Task: estimate the r²SCAN+rVV10 result for trigonal C6H18ClN3O7S (P31c, No. 159).
Answer: N 2p orbital occupancy per atom 3.9, occupied N 2p band centre relative to the VBM -6.85 eV, S 3p orbital occupancy per atom 1.2, occupied S 3p band centre relative to the VBM -5.90 eV, Cl 3p orbital occupancy per atom 5.7 and occupied Cl 3p band centre relative to the VBM -0.23 eV

Q: What does r2SCAN give for Sr3PtAu (Cmmm)?
A: The Pt 5d orbital occupancy per atom is 9.6, the centroid of the occupied Pt 5d PDOS (EF = 0) is -2.81 eV, the Au 5d orbital occupancy per atom is 9.9 and the centroid of the occupied Au 5d PDOS (EF = 0) is -4.32 eV.

Task: estimate the r²SCAN+rVV10 result for monoclinic CeAuBr6 (C2/m, No. 12).
Answer: Ce 5d orbital occupancy per atom 2.0, Ce 4f orbital occupancy per atom 1.0, occupied Ce 4f band centre relative to the VBM -1.46 eV, Au 5d orbital occupancy per atom 9.4, occupied Au 5d band centre relative to the VBM -3.93 eV and Br 4p orbital occupancy per atom 5.2

Q: What does r2SCAN give for monoclinic V2Rh (C2/m, No. 12)?
A: The V 3d orbital occupancy per atom is 3.9, the centroid of the occupied V 3d PDOS (EF = 0) is -1.99 eV, the Rh 4d orbital occupancy per atom is 8.2 and the centroid of the occupied Rh 4d PDOS (EF = 0) is -3.62 eV.

Task: estimate the r²SCAN+rVV10 result for tetragonal Y2SnTe (P4/mmm, No. 123).
Answer: Te 5s orbital occupancy per atom 1.6, centroid of the occupied Te 5s PDOS (EF = 0) -12.37 eV, Te 5p orbital occupancy per atom 4.5 and centroid of the occupied Te 5p PDOS (EF = 0) -4.06 eV

Task: estimate the r2SCAN result for orthorhombic Y5Sn (Cmmm, No. 65).
Answer: Y 4d orbital occupancy per atom 2.1, centroid of the occupied Y 4d PDOS (EF = 0) -1.14 eV, Sn 5s orbital occupancy per atom 1.4, centroid of the occupied Sn 5s PDOS (EF = 0) -7.55 eV, Sn 5p orbital occupancy per atom 3.2 and centroid of the occupied Sn 5p PDOS (EF = 0) -2.31 eV

Task: estimate the r2SCAN result for tetragonal Mg5In2Al (I4/mmm, No. 139).
Answer: In 5s orbital occupancy per atom 1.4, centroid of the occupied In 5s PDOS (EF = 0) -5.49 eV, In 5p orbital occupancy per atom 2.8, centroid of the occupied In 5p PDOS (EF = 0) -3.10 eV, Al 3p orbital occupancy per atom 3.5 and centroid of the occupied Al 3p PDOS (EF = 0) -2.45 eV

Task: estimate the r2SCAN result for trigonal SrSnWO6 (P-31c, No. 163).
Answer: Sn 5s orbital occupancy per atom 0.6, occupied Sn 5s band centre relative to the VBM -5.70 eV, Sn 5p orbital occupancy per atom 0.8, occupied Sn 5p band centre relative to the VBM -3.54 eV, W 5d orbital occupancy per atom 3.0 and occupied W 5d band centre relative to the VBM -3.81 eV

Task: estimate the r2SCAN result for BaSr2Pt7B2 (R-3m).
Answer: Ba 5p orbital occupancy per atom 5.9, centroid of the occupied Ba 5p PDOS (EF = 0) -13.42 eV, Pt 5d orbital occupancy per atom 9.1, centroid of the occupied Pt 5d PDOS (EF = 0) -3.53 eV, B 2p orbital occupancy per atom 2.6 and centroid of the occupied B 2p PDOS (EF = 0) -5.13 eV

Q: What does r2SCAN give for C15 HoPt2?
A: The Ho 5d orbital occupancy per atom is 2.1, the centroid of the occupied Ho 5d PDOS (EF = 0) is -3.22 eV, the Pt 5d orbital occupancy per atom is 8.9 and the centroid of the occupied Pt 5d PDOS (EF = 0) is -3.71 eV.

Q: What does r2SCAN give for orthorhombic Y3Rh4Si4 (Immm, No. 71)?
A: The Y 4d orbital occupancy per atom is 1.9, the centroid of the occupied Y 4d PDOS (EF = 0) is -2.70 eV, the Rh 4d orbital occupancy per atom is 8.4, the centroid of the occupied Rh 4d PDOS (EF = 0) is -3.05 eV, the Si 3p orbital occupancy per atom is 2.9 and the centroid of the occupied Si 3p PDOS (EF = 0) is -3.48 eV.

Task: estimate the r2SCAN result for Cu8Au2Si (C2/m).
Answer: Cu 3d orbital occupancy per atom 9.8, centroid of the occupied Cu 3d PDOS (EF = 0) -3.09 eV, Au 5d orbital occupancy per atom 9.7, centroid of the occupied Au 5d PDOS (EF = 0) -5.05 eV, Si 3p orbital occupancy per atom 3.4 and centroid of the occupied Si 3p PDOS (EF = 0) -4.48 eV

Q: What does r²SCAN+rVV10 give for monoclinic Ca3Ga2Cl8 (C2/m, No. 12)?
A: The Ga 4s orbital occupancy per atom is 2.0, the occupied Ga 4s band centre relative to the VBM is -2.24 eV, the Ga 4p orbital occupancy per atom is 0.8, the Cl 3p orbital occupancy per atom is 5.7 and the occupied Cl 3p band centre relative to the VBM is -2.22 eV.

Q: What does r2SCAN give for rhombohedral Y2Zr3Zn2 (R3m, No. 160)?
A: The Y 4d orbital occupancy per atom is 2.4, the centroid of the occupied Y 4d PDOS (EF = 0) is -1.63 eV, the Zr 4d orbital occupancy per atom is 3.2, the centroid of the occupied Zr 4d PDOS (EF = 0) is -1.45 eV, the Zn 3d orbital occupancy per atom is 9.9 and the centroid of the occupied Zn 3d PDOS (EF = 0) is -7.23 eV.

Q: What does r2SCAN give for ScTi2Zn6 (P6/mmm)?
A: The Sc 3d orbital occupancy per atom is 2.3, the centroid of the occupied Sc 3d PDOS (EF = 0) is -1.87 eV, the Ti 3d orbital occupancy per atom is 3.2, the centroid of the occupied Ti 3d PDOS (EF = 0) is -1.45 eV, the Zn 3d orbital occupancy per atom is 9.9 and the centroid of the occupied Zn 3d PDOS (EF = 0) is -7.44 eV.

Task: estimate the r2SCAN result for monoclinic Y2RuGe (P2_1/m, No. 11).
Answer: Y 4d orbital occupancy per atom 2.0, centroid of the occupied Y 4d PDOS (EF = 0) -2.02 eV, Ru 4d orbital occupancy per atom 7.5, centroid of the occupied Ru 4d PDOS (EF = 0) -2.09 eV, Ge 4s orbital occupancy per atom 1.4 and centroid of the occupied Ge 4s PDOS (EF = 0) -8.88 eV

Task: estimate the r2SCAN result for triclinic Rb2LiSn4 (P-1, No. 2).
Answer: Rb 4p orbital occupancy per atom 6.0, occupied Rb 4p band centre relative to the VBM -12.44 eV, Sn 5s orbital occupancy per atom 1.6, occupied Sn 5s band centre relative to the VBM -6.42 eV, Sn 5p orbital occupancy per atom 2.8 and occupied Sn 5p band centre relative to the VBM -1.88 eV

Task: estimate the r²SCAN+U result for monoclinic Cu3CoCl2F6 (C2/m, No. 12).
Answer: Cu 3d orbital occupancy per atom 9.2, occupied Cu 3d band centre relative to the VBM -3.81 eV, Co 3d orbital occupancy per atom 7.1, occupied Co 3d band centre relative to the VBM -2.12 eV, Cl 3p orbital occupancy per atom 5.5 and occupied Cl 3p band centre relative to the VBM -2.55 eV

Q: What does r2SCAN give for cubic AgPt2Se4 (Fd-3m, No. 227)?
A: The Ag 4d orbital occupancy per atom is 9.8, the centroid of the occupied Ag 4d PDOS (EF = 0) is -4.68 eV, the Pt 5d orbital occupancy per atom is 8.5, the centroid of the occupied Pt 5d PDOS (EF = 0) is -4.50 eV, the Se 4p orbital occupancy per atom is 4.4 and the centroid of the occupied Se 4p PDOS (EF = 0) is -4.48 eV.

Q: What does r2SCAN give for orthorhombic V3Rh4Pt (Pmma, No. 51)?
A: The V 3d orbital occupancy per atom is 3.8, the centroid of the occupied V 3d PDOS (EF = 0) is -2.01 eV, the Rh 4d orbital occupancy per atom is 8.2, the centroid of the occupied Rh 4d PDOS (EF = 0) is -3.10 eV, the Pt 5d orbital occupancy per atom is 8.8 and the centroid of the occupied Pt 5d PDOS (EF = 0) is -4.29 eV.

Q: What does r2SCAN give for trigonal AgTeF6 (P-31c, No. 163)?
A: The Ag 4d orbital occupancy per atom is 9.7, the centroid of the occupied Ag 4d PDOS (EF = 0) is -1.85 eV, the Te 5s orbital occupancy per atom is 1.4, the centroid of the occupied Te 5s PDOS (EF = 0) is -9.24 eV, the Te 5p orbital occupancy per atom is 1.2 and the centroid of the occupied Te 5p PDOS (EF = 0) is -7.73 eV.

Q: What does r²SCAN+U give for orthorhombic HoCoO3 (Pnma, No. 62)?
A: The Ho 5d orbital occupancy per atom is 1.2, the occupied Ho 5d band centre relative to the VBM is -3.19 eV, the Co 3d orbital occupancy per atom is 7.1, the occupied Co 3d band centre relative to the VBM is -2.18 eV, the O 2p orbital occupancy per atom is 4.9 and the occupied O 2p band centre relative to the VBM is -2.65 eV.

Task: estimate the r2SCAN result for MgInSn6 (P4/mmm).
Answer: Sn 5p orbital occupancy per atom 2.5 and centroid of the occupied Sn 5p PDOS (EF = 0) -3.26 eV

Q: What does r²SCAN+rVV10 give for EuUBr6 (C2/c)?
A: The Eu 5d orbital occupancy per atom is 1.3, the Eu 4f orbital occupancy per atom is 6.7, the centroid of the occupied Eu 4f PDOS (EF = 0) is -0.38 eV, the U 6d orbital occupancy per atom is 2.1, the U 5f orbital occupancy per atom is 2.9 and the centroid of the occupied U 5f PDOS (EF = 0) is -1.10 eV.